Simulation summary

PbBiInCl6 [P-31c] was studied in r2SCAN+rVV10, where its E(VB) − E(VB−1) equals 0.47 eV. Within HSE06 hybrid DFT, the (100) surface of LaSeCl [Pnma] (18.8 Å film) is found to have a calculated direct band gap of 2.159 eV. CaYAu4Zn2 [P4/mmm] was studied in r2SCAN meta-GGA, where its electric field gradient V_zz at Ca equals 0.25 ×10²¹ V/m², its η of the EFG at Ca equals 0.00, its Ca NQCC (absolute value) equals 0.244 MHz, its highest-frequency Ca NQR line equals 0.052 MHz, its electric field gradient V_zz at Y equals -0.96 ×10²¹ V/m² and its η of the EFG at Y equals 0.00. Within r2SCAN+SOC, holes in NH4NaPO3F·H2O [Pc] (remark: The holes are so heavy that they may hop rather than move in bands, which the calculation assumes) is found to have a thermoelectric power (TEP) at 600 K with doping of 1e+18 per cubic centimetre of 814 μV/K, a thermoelectric power (TEP) at 600 K with doping of 1e+19 per cubic centimetre of 616 μV/K, a thermoelectric power (TEP) at 600 K with doping of 1e+20 per cubic centimetre of 417 μV/K and a thermoelectric power (TEP) at 600 K with doping of 1e+21 per cubic centimetre of 215 μV/K.